Computed values

- GeSi₄Sn₃ (#25): DFT-HSE06 transverse speed of sound in a polycrystal 3.217 km/s, elastic Debye temperature 360.7 K